{"formula": "Ag2CuPSe4", "sg": "I-4", "xc": "r2SCAN", "average electronic contribution to the dielectric constant": 10.21}
{"formula": "Cu2CdSiTe2Se2", "sg": "Fmm2", "xc": "r²SCAN+rVV10 and r²SCAN", "average electronic contribution to the dielectric constant": 9.74}